Cd3Te4Zn (I-42m, #121), Te self-interstitial (Te_i) | r²SCAN+rVV10 with HSE06 band edges | zero phonon line (electron capture at charge +1) 1.39 eV | relaxation energy (electron capture at charge +1) 0.18 eV | mean phonon energy (electron capture at charge +1) 15 meV | lower bound on the Huang Rhys factor (electron capture at charge +1) 11.5 | classical barrier to nonradiative capture (electron capture at charge +1) 2.09 eV | emission peak if radiative (electron capture at charge +1) 1.22 eV
cubic scandia, Si on the O site (Si_O) | r²SCAN with HSE06 band edges (remark: further charges may be stable) | zero phonon line (hole capture at charge 0) 3.43 eV
lutetium niobate (LuNbO4) (P2/c, #13), N on the O site (N_O), Wyckoff site 4g, x = 0.26, y = 0.44, z = 0.98 | r²SCAN with HSE06 band edges (remark: further charges may be stable) | zero phonon line (electron capture at charge 0) 3.18 eV | relaxation energy (electron capture at charge 0) 1.18 eV | mean phonon energy (electron capture at charge 0) 57 meV | lower bound on the Huang Rhys factor (electron capture at charge 0) 20.6 | classical barrier to nonradiative capture (electron capture at charge 0) 0.85 eV | emission peak if radiative (electron capture at charge 0) 2.00 eV
Ag2BeGeSe4 (I-4, #82), Se vacancy (V_Se) | r²SCAN with HSE06 band edges | zero phonon line (electron capture at charge +1) 1.30 eV | relaxation energy (electron capture at charge +1) 0.38 eV | mean phonon energy (electron capture at charge +1) 26 meV | lower bound on the Huang Rhys factor (electron capture at charge +1) 14.3 | classical barrier to nonradiative capture (electron capture at charge +1) 0.56 eV | emission peak if radiative (electron capture at charge +1) 0.92 eV
t-aluminium fluoride, F vacancy (V_F), 8j site at (0.12, 0.12, 0.09) | r²SCAN with HSE06 band edges | zero phonon line (hole capture at charge 0) 7.55 eV | relaxation energy (hole capture at charge 0) 2.52 eV | mean phonon energy (hole capture at charge 0) 61 meV | lower bound on the Huang Rhys factor (hole capture at charge 0) 41.2 | classical barrier to nonradiative capture (hole capture at charge 0) 2.51 eV | emission peak if radiative (hole capture at charge 0) 5.03 eV
Ag2Al2SSe3 (C2, #5), interstitial H atom (H_i) | r²SCAN with HSE06 band edges | zero phonon line (electron capture at charge 0) 1.28 eV | relaxation energy (electron capture at charge 0) 1.02 eV | mean phonon energy (electron capture at charge 0) 30 meV | classical barrier to nonradiative capture (electron capture at charge 0) 0.02 eV
iron trigallide (FeGa3) (P42/mnm, #136), Fe vacancy (V_Fe) | r²SCAN with HSE06 band edges (remark: further charges may be stable) | zero phonon line (hole capture at charge -1) 0.50 eV | relaxation energy (hole capture at charge -1) 0.09 eV | emission peak if radiative (hole capture at charge -1) 0.41 eV | emission width at 300 K (hole capture at charge -1) 0.16 eV
double perovskite calcium magnesium tungstate, Mg-on-W antisite (Mg_W) | r²SCAN with HSE06 band edges (remark: further charges may be stable) | zero phonon line (electron capture at charge -1) 2.79 eV | relaxation energy (electron capture at charge -1) 0.72 eV | mean phonon energy (electron capture at charge -1) 53 meV | lower bound on the Huang Rhys factor (electron capture at charge -1) 13.5 | classical barrier to nonradiative capture (electron capture at charge -1) 1.50 eV | emission peak if radiative (electron capture at charge -1) 2.07 eV
hexagonal yttrium oxysulphide (P-3m1, #164), O self-interstitial (O_i) | r²SCAN with HSE06 band edges | zero phonon line (electron capture at charge +1) 3.87 eV | relaxation energy (electron capture at charge +1) 0.84 eV | mean phonon energy (electron capture at charge +1) 41 meV | lower bound on the Huang Rhys factor (electron capture at charge +1) 20.7 | classical barrier to nonradiative capture (electron capture at charge +1) 2.72 eV | emission peak if radiative (electron capture at charge +1) 3.03 eV
FO4PZr (C2/c, #15), F self-interstitial (F_i) | r²SCAN with HSE06 band edges | zero phonon line (electron capture at charge 0) 5.20 eV | relaxation energy (electron capture at charge 0) 2.50 eV | mean phonon energy (electron capture at charge 0) 62 meV | classical barrier to nonradiative capture (electron capture at charge 0) 0.73 eV | emission peak if radiative (electron capture at charge 0) 2.70 eV | emission width at 300 K (electron capture at charge 0) 1.02 eV
Al3N4Y (Cm, #8), Y vacancy (V_Y) | r²SCAN with HSE06 band edges (remark: further charges may be stable) | zero phonon line (hole capture at charge -1) 2.29 eV | relaxation energy (hole capture at charge -1) 0.89 eV | mean phonon energy (hole capture at charge -1) 54 meV | lower bound on the Huang Rhys factor (hole capture at charge -1) 16.7 | classical barrier to nonradiative capture (hole capture at charge -1) 0.55 eV | emission peak if radiative (hole capture at charge -1) 1.40 eV
BCuSSe (Cc, #9), F on the Se site (F_Se) | r²SCAN with HSE06 band edges | zero phonon line (hole capture at charge 0) 1.35 eV | relaxation energy (hole capture at charge 0) 0.36 eV | mean phonon energy (hole capture at charge 0) 50 meV | lower bound on the Huang Rhys factor (hole capture at charge 0) 7.2 | classical barrier to nonradiative capture (hole capture at charge 0) 0.67 eV | emission peak if radiative (hole capture at charge 0) 0.99 eV
quartz-type boron arsenate, C on the O site (C_O), multiplicity 6, Wyckoff letter c, fractional position 0.13, 0.72, 0.29 | r²SCAN with HSE06 band edges (remark: further charges may be stable) | zero phonon line (electron capture at charge +2) 3.65 eV | relaxation energy (electron capture at charge +2) 2.15 eV | emission peak if radiative (electron capture at charge +2) 1.49 eV | emission width at 300 K (electron capture at charge +2) 0.89 eV
HfS3 (Cmcm), N on S's site, site 8g at 0.2 0.91 0.25 | r²SCAN+rVV10 with HSE06 band edges | zero phonon line (hole capture at charge -1) 1.02 eV | relaxation energy (hole capture at charge -1) 0.50 eV | mean phonon energy (hole capture at charge -1) 34 meV | lower bound on the Huang Rhys factor (hole capture at charge -1) 14.6 | classical barrier to nonradiative capture (hole capture at charge -1) 0.14 eV | emission peak if radiative (hole capture at charge -1) 0.52 eV
Cu3Ga3Te4Se2 (C2), Ga on Cu's site, site 4c at 0.04 0 0.29 | r²SCAN+rVV10 with HSE06 band edges (remark: further charges may be stable) | zero phonon line (hole capture at charge 0) 0.69 eV | relaxation energy (hole capture at charge 0) 0.38 eV | mean phonon energy (hole capture at charge 0) 7 meV | lower bound on the Huang Rhys factor (hole capture at charge 0) 56.0 | classical barrier to nonradiative capture (hole capture at charge 0) 0.06 eV
huntite-type neodymium gallium borate, N on the O site (N_O), 9e Wyckoff site, (x, y, z) = (0.59, 0, 0.5) | r²SCAN with HSE06 band edges (remark: further charges may be stable) | zero phonon line (electron capture at charge 0) 4.30 eV | relaxation energy (electron capture at charge 0) 1.37 eV | mean phonon energy (electron capture at charge 0) 84 meV | lower bound on the Huang Rhys factor (electron capture at charge 0) 16.3 | classical barrier to nonradiative capture (electron capture at charge 0) 1.57 eV | emission peak if radiative (electron capture at charge 0) 2.93 eV
barium diselenide (BaSe2) (C2/c, #15), interstitial H atom (H_i) | r²SCAN+rVV10 with HSE06 band edges | zero phonon line (hole capture at charge 0) 0.90 eV | relaxation energy (hole capture at charge 0) 0.62 eV
LuBi(BO3)2 (R-3), Bi on Lu's site | r²SCAN with HSE06 band edges (remark: further charges may be stable) | zero phonon line (hole capture at charge -4) 3.61 eV | relaxation energy (hole capture at charge -4) 1.52 eV | mean phonon energy (hole capture at charge -4) 31 meV | classical barrier to nonradiative capture (hole capture at charge -4) 0.72 eV | emission peak if radiative (hole capture at charge -4) 2.09 eV | emission width at 300 K (hole capture at charge -4) 0.70 eV
brannerite-type zinc metavanadate, vanadium self-interstitial | DD-RSH-CAM (remark: further charges may be stable) | zero phonon line (hole capture at charge +1) 3.27 eV | relaxation energy (hole capture at charge +1) 2.16 eV | emission peak if radiative (hole capture at charge +1) 1.11 eV | emission width at 300 K (hole capture at charge +1) 0.90 eV
chalcopyrite AgInS2 (I-42d), Fe on In's site | DD-RSH-CAM | zero phonon line (hole capture at charge -1) 1.29 eV | relaxation energy (hole capture at charge -1) 0.35 eV | mean phonon energy (hole capture at charge -1) 40 meV | emission peak if radiative (hole capture at charge -1) 0.94 eV
CdMgTe2 (R3m, #160), Mg vacancy (V_Mg) | r²SCAN+rVV10 with HSE06 band edges | zero phonon line (electron capture at charge -1) 1.17 eV | relaxation energy (electron capture at charge -1) 0.44 eV | mean phonon energy (electron capture at charge -1) 19 meV | lower bound on the Huang Rhys factor (electron capture at charge -1) 22.8 | classical barrier to nonradiative capture (electron capture at charge -1) 0.31 eV | emission peak if radiative (electron capture at charge -1) 0.73 eV
BaLa2O4 (Pnma, #62), O vacancy (V_O), multiplicity 4, Wyckoff letter c, fractional position 0.49, 0.25, 0.28 | r²SCAN with HSE06 band edges (remark: further charges may be stable) | zero phonon line (hole capture at charge +1) 3.09 eV | relaxation energy (hole capture at charge +1) 0.71 eV | mean phonon energy (hole capture at charge +1) 46 meV | lower bound on the Huang Rhys factor (hole capture at charge +1) 15.4 | classical barrier to nonradiative capture (hole capture at charge +1) 2.01 eV | emission peak if radiative (hole capture at charge +1) 2.38 eV
chalcopyrite AgGaS2 (I-42d), interstitial S | r²SCAN with HSE06 band edges | zero phonon line (electron capture at charge +1) 1.66 eV | relaxation energy (electron capture at charge +1) 0.20 eV | mean phonon energy (electron capture at charge +1) 38 meV | classical barrier to nonradiative capture (electron capture at charge +1) 2.60 eV | emission peak if radiative (electron capture at charge +1) 1.46 eV | emission width at 300 K (electron capture at charge +1) 0.26 eV
gallium nitride (GaN), Na on the Ga site (Na_Ga) | HSE06 | zero phonon line (electron capture at charge -1) 1.94 eV | relaxation energy (electron capture at charge -1) 0.46 eV | mean phonon energy (electron capture at charge -1) 58 meV | lower bound on the Huang Rhys factor (electron capture at charge -1) 7.9 | classical barrier to nonradiative capture (electron capture at charge -1) 1.18 eV | emission peak if radiative (electron capture at charge -1) 1.48 eV
Al4GaP5 (Imm2, #44), Al self-interstitial (Al_i) | r²SCAN with HSE06 band edges (remark: further charges may be stable) | zero phonon line (hole capture at charge +2) 1.26 eV | relaxation energy (hole capture at charge +2) 0.17 eV | mean phonon energy (hole capture at charge +2) 48 meV | lower bound on the Huang Rhys factor (hole capture at charge +2) 3.5 | classical barrier to nonradiative capture (hole capture at charge +2) 1.75 eV | emission peak if radiative (hole capture at charge +2) 1.09 eV
rutile (titanium dioxide), interstitial P atom (P_i) | HSE06 | zero phonon line (hole capture at charge +4) 3.08 eV | relaxation energy (hole capture at charge +4) 0.98 eV | mean phonon energy (hole capture at charge +4) 86 meV | lower bound on the Huang Rhys factor (hole capture at charge +4) 11.4 | classical barrier to nonradiative capture (hole capture at charge +4) 1.13 eV | emission peak if radiative (hole capture at charge +4) 2.10 eV
disilicon dinitride oxide (Si2ON2) (Cmc21, #36), C on the N site (C_N) | r²SCAN with HSE06 band edges | zero phonon line (electron capture at charge 0) 3.82 eV | relaxation energy (electron capture at charge 0) 0.96 eV | mean phonon energy (electron capture at charge 0) 99 meV | lower bound on the Huang Rhys factor (electron capture at charge 0) 9.7 | classical barrier to nonradiative capture (electron capture at charge 0) 2.14 eV | emission peak if radiative (electron capture at charge 0) 2.86 eV
Ga2SiS (I-42d), Mn on Ga's site | r²SCAN with HSE06 band edges (remark: further charges may be stable) | zero phonon line (hole capture at charge -1) 1.07 eV | relaxation energy (hole capture at charge -1) 0.14 eV | mean phonon energy (hole capture at charge -1) 29 meV | emission peak if radiative (hole capture at charge -1) 0.93 eV
α-gallium fluoride, Zn on the Ga site (Zn_Ga) | r²SCAN with HSE06 band edges (remark: further charges may be stable) | zero phonon line (electron capture at charge 0) 4.05 eV | relaxation energy (electron capture at charge 0) 1.48 eV | mean phonon energy (electron capture at charge 0) 73 meV | lower bound on the Huang Rhys factor (electron capture at charge 0) 20.4 | classical barrier to nonradiative capture (electron capture at charge 0) 1.11 eV | emission peak if radiative (electron capture at charge 0) 2.57 eV
silver selenite (Ag2SeO3) (P21/c, #14), Cl on the O site (Cl_O), 4e Wyckoff site, (x, y, z) = (0.27, 0.53, 0.31) | r²SCAN with HSE06 band edges | zero phonon line (hole capture at charge 0) 1.69 eV | relaxation energy (hole capture at charge 0) 0.82 eV | mean phonon energy (hole capture at charge 0) 23 meV | classical barrier to nonradiative capture (hole capture at charge 0) 0.23 eV | emission peak if radiative (hole capture at charge 0) 0.87 eV | emission width at 300 K (hole capture at charge 0) 0.50 eV
chalcopyrite magnesium silicon arsenide, Si vacancy (V_Si) | r²SCAN with HSE06 band edges (remark: further charges may be stable) | zero phonon line (electron capture at charge +1) 1.23 eV | relaxation energy (electron capture at charge +1) 0.56 eV | mean phonon energy (electron capture at charge +1) 23 meV | lower bound on the Huang Rhys factor (electron capture at charge +1) 24.4 | classical barrier to nonradiative capture (electron capture at charge +1) 0.20 eV | emission peak if radiative (electron capture at charge +1) 0.67 eV
collinsite (Ca2Mg(PO4)2·2H2O), H vacancy (V_H), Wyckoff site 2i, x = 0.08, y = 0.17, z = 0.68 | r²SCAN with HSE06 band edges | zero phonon line (electron capture at charge 0) 5.61 eV | relaxation energy (electron capture at charge 0) 1.54 eV | mean phonon energy (electron capture at charge 0) 107 meV | lower bound on the Huang Rhys factor (electron capture at charge 0) 14.5 | classical barrier to nonradiative capture (electron capture at charge 0) 2.69 eV | emission peak if radiative (electron capture at charge 0) 4.07 eV